{"formula": "MoMn3Te4", "sg": "P-43m, cubic", "xc": "PBEsol+DMFT", "largest persistent d-electron local moment in the paramagnet [Bohr magnetons]": 3.512, "maximum short-time (τ = 0) d-shell moment [Bohr magnetons]": 3.659}
{"formula": "Nb6FeSn", "sg": "Pm-3, cubic", "case": "Sb-on-Sn substitution (Sb_Sn), 1 in 4", "xc": "PBEsol+DMFT", "largest persistent d-electron local moment in the paramagnet [Bohr magnetons]": 0.991, "maximum short-time (τ = 0) d-shell moment [Bohr magnetons]": 2.150}
{"formula": "Ti3CrPt12", "sg": "P4/mmm, tetragonal", "xc": "PBEsol+DMFT", "largest persistent d-electron local moment in the paramagnet [Bohr magnetons]": 4.034, "maximum short-time (τ = 0) d-shell moment [Bohr magnetons]": 4.169}
{"formula": "WRu4", "sg": "I4/m, tetragonal", "xc": "PBEsol+DMFT", "largest persistent d-electron local moment in the paramagnet [Bohr magnetons]": 0.117, "maximum short-time (τ = 0) d-shell moment [Bohr magnetons]": 1.566, "quasiparticle mass enhancement": 1.172}
{"formula": "Zr6CrSb2", "sg": "P-62m, hexagonal", "xc": "PBEsol+DMFT", "largest persistent d-electron local moment in the paramagnet [Bohr magnetons]": 0.492, "maximum short-time (τ = 0) d-shell moment [Bohr magnetons]": 2.092, "quasiparticle mass enhancement": 1.086}
{"formula": "RuCo4Ag3", "sg": "Pmmm", "xc": "PBEsol+DMFT", "largest persistent d-electron local moment in the paramagnet [Bohr magnetons]": 1.676, "maximum short-time (τ = 0) d-shell moment [Bohr magnetons]": 1.873, "quasiparticle mass enhancement": 5.022}
{"formula": "FeCo2Ga", "sg": "Fm-3m, cubic", "case": "Sb-on-Fe substitution (Sb_Fe), 1 in 8", "xc": "PBEsol+DMFT", "largest persistent d-electron local moment in the paramagnet [Bohr magnetons]": 2.596, "maximum short-time (τ = 0) d-shell moment [Bohr magnetons]": 2.794}
{"formula": "wolframite-type NiMoO4", "sg": "P2/c", "case": "+1.6% uniaxial strain along [010], other dimensions held", "xc": "PBEsol+DMFT", "largest persistent d-electron local moment in the paramagnet [Bohr magnetons]": 1.842, "maximum short-time (τ = 0) d-shell moment [Bohr magnetons]": 1.891}
{"formula": "Ca2MnSbO6", "sg": "C2/m, monoclinic", "xc": "PBEsol+DMFT", "remark": "not the ground state", "largest persistent d-electron local moment in the paramagnet [Bohr magnetons]": 3.893, "maximum short-time (τ = 0) d-shell moment [Bohr magnetons]": 3.972}
{"formula": "Fe4Pd3Ni", "sg": "I4/mmm, tetragonal", "case": "+0.8% biaxial strain in the (001) plane", "xc": "PBEsol+DMFT", "largest persistent d-electron local moment in the paramagnet [Bohr magnetons]": 2.615, "maximum short-time (τ = 0) d-shell moment [Bohr magnetons]": 2.811}
{"formula": "ordered HfZrMo0.25W0.75Ir", "sg": "P-43m, cubic", "xc": "PBEsol+DMFT", "largest persistent d-electron local moment in the paramagnet [Bohr magnetons]": 0.204, "maximum short-time (τ = 0) d-shell moment [Bohr magnetons]": 1.692, "quasiparticle mass enhancement": 1.020}
{"formula": "WC-type niobium(III) nitride", "xc": "PBEsol+DMFT", "largest persistent d-electron local moment in the paramagnet [Bohr magnetons]": 0.068, "maximum short-time (τ = 0) d-shell moment [Bohr magnetons]": 1.566, "quasiparticle mass enhancement": 1.075}
{"formula": "V2Co3Ni", "sg": "C2, monoclinic", "xc": "PBEsol+DMFT", "largest persistent d-electron local moment in the paramagnet [Bohr magnetons]": 0.387, "maximum short-time (τ = 0) d-shell moment [Bohr magnetons]": 1.862, "quasiparticle mass enhancement": 1.551}
{"formula": "ZrCrSb", "sg": "Pnma, orthorhombic", "case": "+1.6% uniaxial strain along [010], other dimensions held", "xc": "PBEsol+DMFT", "largest persistent d-electron local moment in the paramagnet [Bohr magnetons]": 3.657, "maximum short-time (τ = 0) d-shell moment [Bohr magnetons]": 3.879}
{"formula": "Fe2Co", "sg": "P-3m1, trigonal", "case": "+1.2% biaxial strain in the (0001) plane", "xc": "PBEsol+DMFT", "largest persistent d-electron local moment in the paramagnet [Bohr magnetons]": 1.961, "maximum short-time (τ = 0) d-shell moment [Bohr magnetons]": 2.442}
{"formula": "Ti2Ir2Zn", "sg": "P4/mbm, tetragonal", "xc": "PBEsol+DMFT", "largest persistent d-electron local moment in the paramagnet [Bohr magnetons]": 0.116, "maximum short-time (τ = 0) d-shell moment [Bohr magnetons]": 1.580, "quasiparticle mass enhancement": 1.105}